DFT results

Q: What does GFN1-xTB (tight binding) give for Ga3PO7 (R3m)?
A: The cell volume V (hexagonal axes, Z = 3) is 390.6 Å³.

Task: estimate the r2SCAN+D3(BJ)-ATM result for SrCaAg2 (P4/mmm, No. 123).
Answer: unit cell volume 106.7 Å³ and number of formula units Z 1

Q: What does r2SCAN+rVV10 give for TiZrCu (I4mm, No. 107)?
A: The unit cell volume is 102.3 Å³ and the number of formula units Z is 2.

Task: estimate the r²SCAN result for CaIrPt (Imma, No. 74).
Answer: conventional cell volume (Z = 4) 218.0 Å³ and volume per atom 18.17 Å³

Task: estimate the PET-OMAD-S+D3(BJ) (machine-learned potential) result for GaSc2N3 (Cmcm, No. 63).
Answer: conventional cell volume (Z = 4) 291.7 Å³

Task: estimate the r²SCAN result for Pt3Zn7 (Im-3m, No. 229).
Answer: unit cell volume (40 atoms) 679.9 Å³

Q: What does PET-MAD-S 1.6 (machine-learned potential) give for Fr2NbSeBr5 (I4mm, No. 107)?
A: The unit cell volume (Z = 2) is 642.0 Å³ and the volume per atom is 35.67 Å³.

Q: What does optB86b-vdW give for Mo3SiC4 (P-43m, No. 215)?
A: The unit cell volume (8 atoms) is 97.76 Å³.

Task: estimate the PBEsol result for ordered In0.75Ga0.25Bi (Pmm2, No. 25).
Answer: cell volume 226.5 Å³ and number of atoms in the cell 8

Q: What does PET-OMAD-S (machine-learned potential) give for LaRuSi3 (I4mm, No. 107)?
A: The unit cell volume is 175.7 Å³, the number of formula units Z is 2 and the volume per atom is 17.57 Å³.

Task: estimate the PBE result for Si3GeSn2 (P3m1, No. 156).
Answer: unit cell volume (6 atoms) 155.6 Å³

Q: What does r²SCAN give for Y2Ti4Al3C3 (C2/c, No. 15)?
A: The conventional cell volume is 747.4 Å³ and the number of formula units Z is 4.

Task: estimate the PET-OMat-S+D3(BJ) (machine-learned potential) result for rh-indium oxide.
Answer: cell volume (hexagonal axes) 391.3 Å³, number of atoms in the cell 30 and volume per atom 13.04 Å³

Q: What does mBEEF give for ordered PbSe0.25Te0.75 (Cmmm, No. 65)?
A: The unit cell volume (16 atoms) is 530.3 Å³ and the volume per atom is 33.14 Å³.

Task: estimate the PBEsol result for Nb4C3N (Pm-3m, No. 221).
Answer: unit cell volume (Z = 1) 86.97 Å³

Q: What does PET-OMat-S (machine-learned potential) give for IrCuGaAl (Cmme)?
A: The volume of the conventional unit cell (16 atoms) is 220.5 Å³.